intermetallic TiMoPtAl (#47) by EAM (force field) (remark: doubtful: it relaxed to a cell whose proportions differ from the given one's by over 8%) → volume of the unit cell (Z = 1) 64.87 Å³